DFT results

rev-vdW-DF2 predicts that As3BN4 (P-43m) has a ΔH_f of 0.6 eV per atom.

r2SCAN+rVV10 predicts that Y7C3OI6 (Pmma) has a ΔH_f of -1.5 eV per atom.

HSE06 gives AuRhO2 (P63/mmc) a ΔH_f of -0.6 eV per atom.

r2SCAN+rVV10 predicts that InSnICl2 (P1) has a ΔH_f of -0.9 eV per atom.

LDA gives TiSnSe2Te2 (P2/m) a ΔH_f of -0.5 eV per atom.

r2SCAN predicts that TiPd4Zn2Ga (P4/mmm) has a ΔH_f of -0.6 eV per atom.

r2SCAN gives BaSrDyBiO6 (F-43m) a ΔH_f of -2.6 eV per atom.

r2SCAN+rVV10 predicts that C11H8Fe2O7S2 (P-1) has a ΔH_f of -0.4 eV per atom.

SevenNet-0 (machine-learned potential) predicts that MgHfNi2 (Fm-3m) has a ΔH_f of -0.4 eV per atom.

r2SCAN gives Li4Ag4Au (I4/mmm) a ΔH_f of -0.2 eV per atom.

r2SCAN predicts that LaIrCoSi2 (I-4m2) has a ΔH_f of -0.9 eV per atom.

r2SCAN gives Ag2SeF6 (P42/mnm) a ΔH_f of -1.5 eV per atom.

r2SCAN predicts that LiVMoO6 (P2/m) has a ΔH_f of -2.3 eV per atom.

r2SCAN+U predicts that Fr3Ce(PO4)2 (P-3m1) has a ΔH_f of -2.8 eV per atom.

r2SCAN gives Li7NbO6 (R3) a ΔH_f of -2.3 eV per atom.

PBEsol+D3(BJ) gives Ga3AlN3P (R3m) a ΔH_f of -0.5 eV per atom.

mBEEF predicts that YBiO4 (C2/c) (remark: doubtful: it includes the strain energy of another functional's geometry) has a ΔH_f of -2.2 eV per atom.

OFR2 gives WCo5 (Cmmm) (remark: doubtful: it includes the strain energy of another functional's geometry) a ΔH_f of 0.0 eV per atom.

PET-OMat-S (machine-learned potential) gives CoFe4Ni3 (C2) a ΔH_f of 0.0 eV per atom.

r2SCAN gives RhPt5Zn6 (P2/m) a ΔH_f of -0.6 eV per atom.

r2SCAN predicts that Sc2HfP (Cmcm) has a ΔH_f of -0.8 eV per atom.

r2SCAN+U gives Ce2BrCl5 (Pm) a ΔH_f of -2.6 eV per atom.

LDA predicts that Ta2SiC (P63/mmc) has a ΔH_f of -0.6 eV per atom.

MACE-MPA-0 (machine-learned potential) predicts that Ba2Bi2O7 (C2/m) has a ΔH_f of -1.7 eV per atom.

BEEF-vdW predicts that SnSTe (Aem2) (remark: doubtful: it includes the strain energy of another functional's geometry) has a ΔH_f of -0.2 eV per atom.

LDA gives CrFe5Al2 (I4/mmm) (remark: doubtful: it includes the strain energy of another functional's geometry) a ΔH_f of -0.2 eV per atom.

r2SCAN predicts that Sc3SiTe2 (C2/m) has a ΔH_f of -1.2 eV per atom.

r2SCAN+rVV10 gives ZrTi2Se6 (C2/m) a ΔH_f of -1.4 eV per atom.

r2SCAN predicts that Ag3ZnAl2 (Imma) has a ΔH_f of 0.0 eV per atom.

B3LYP gives Ba2YTaO6 (Fm-3m) a ΔH_f of -3.5 eV per atom.

AM05 predicts that Ti2CrCoPt2Al2 (Pmmm) (remark: doubtful: it includes the strain energy of another functional's geometry) has a ΔH_f of -0.7 eV per atom.

WC predicts that L12 AgCu3 has a ΔH_f of 0.1 eV per atom.